Crystal; Symmetry; Functional; Result; experiment
hafnium oxide; No. 12; DFT-r2SCAN; "hull distance 121 meV atom⁻¹; cohesion energy 7.70 eV atom⁻¹; ρ 8.03 g/cm³; spin-orbit-corrected formation energy per atom -3.677 eV atom⁻¹"; "HfO2 (phase not stated): cohesive energy 7.815 eV per atom (heats of formation), formation enthalpy -273.6 kcal/mol, or -3.955 eV/atom (298.15 K, combustion calorimetry); HfO2 (tetragonal, P42/nmc): density 10 g/cm³ (high-temperature form)"
InMoO4; P21/c; r2SCAN+U; "hull distance 26 meV atom⁻¹; ρ 6.33 g/cm³"; -
Cs8Br3Cl4F; No. 12; r2SCAN+rVV10; "hull distance 71 meV atom⁻¹; cohesion energy 3.29 eV atom⁻¹; ρ 3.64 g/cm³"; -
B2 strontium sulfide; -; DFT-r2SCAN; "hull distance 302 meV atom⁻¹; cohesion energy 4.54 eV atom⁻¹; ρ 4.08 g/cm³"; "SrS (Fm-3m): cohesive energy 226 kcal/mol (298 K); SrS (NaCl type, Fm-3m): density 3.7 g/cm³"
LaAg(SO4)2; No. 2; DFT-r2SCAN; "hull distance 0.0 meV atom⁻¹; cohesion energy 4.91 eV atom⁻¹; ρ 4.74 g/cm³"; -
BaCd(SeO3)2; No. 62; DFT-r2SCAN; "hull distance 4 meV atom⁻¹; cohesion energy 4.11 eV atom⁻¹; ρ 5.16 g/cm³"; -
BaSi2O5; Pnma; DFT-r2SCAN; "hull distance 94 meV atom⁻¹; cohesion energy 6.28 eV atom⁻¹; ρ 3.59 g/cm³"; density 3.73 g/cm³ (given as specific gravity)
C12H8CuN5S2; P-1; r2SCAN+rVV10; "hull distance 280 meV atom⁻¹; cohesion energy 5.09 eV atom⁻¹; ρ 1.82 g/cm³"; -
Mn5Sn(PO4)6; P1; r2SCAN+U; "hull distance 42 meV atom⁻¹; ρ 3.61 g/cm³; spin-orbit-corrected formation energy per atom -2.300 eV atom⁻¹"; -
Ba2AgPuO6; I4/m; DFT-r2SCAN; "hull distance 0.0 meV atom⁻¹; cohesion energy 5.22 eV atom⁻¹; ρ 7.52 g/cm³; spin-orbit-corrected formation energy per atom -2.565 eV atom⁻¹"; -
Ca2CdI6; No. 12; r2SCAN+rVV10; "hull distance 10 meV atom⁻¹; cohesion energy 3.07 eV atom⁻¹; ρ 4.54 g/cm³; spin-orbit-corrected formation energy per atom -1.442 eV atom⁻¹"; -
CaCrPa2O8; No. 65; DFT-r2SCAN; "hull distance 212 meV atom⁻¹; cohesion energy 6.67 eV atom⁻¹; ρ 6.92 g/cm³; spin-orbit-corrected formation energy per atom -3.266 eV atom⁻¹"; -